F-43m CdS(110) on Fd-3m Ge(110) by HSE06 (remark: this method missed its lab check) => barrier height for electrons going from Ge to CdS -0.50 eV; vs experiment: the interface of Ge with CdS: conduction band offset 0 eV (in size, amorphous Ge on cleaved CdS, photoemission)
MnCrF5 (C2/c, #15), neutral missing F atom (VF), Wyckoff position 8f (0.02, 0.3, 0.97), in the F-rich limit by r2SCAN+U => ΔM_net 1 Bohr magnetons
Cs4LiPu3O12 (Fmm2, #42) by r²SCAN => net spin moment 0.00 Bohr magnetons per atom
Ba2PtSb2 (C2/m, #12) by r2SCAN+rVV10 => Ba-5d N(EF) per eV per Ba atom 0.21, Pt-5d N(EF) per eV per Pt atom 0.42, Sb-5s N(EF) per eV per Sb atom 0.014, Sb-5p N(EF) per eV per Sb atom 0.47
Sc6Pt5Zn (Immm) by r²SCAN => real part of the dielectric constant at a wavelength of 633 nm -6.1, imaginary part of the relative permittivity at 633 nm 7.1
TaV2B6 (P6/mmm, #191), (11-21) surface, outermost layer 3 B, subsurface TaV2 by r²SCAN => electron work function 4.59 eV
KAg2PS4 (I-42m, #121) by r²SCAN => ⟨V_Bader⟩(K) 20.1 Å³, ⟨V_Bader⟩(Ag) 22.3 Å³, ⟨V_Bader⟩(P) 10.4 Å³, ⟨V_Bader⟩(S) 26.6 Å³
Fr2YbAgBr6 (Fm-3m) by r2SCAN+rVV10 => E_hull 0.0 meV atom⁻¹, D_calc 5.84 g/cm^3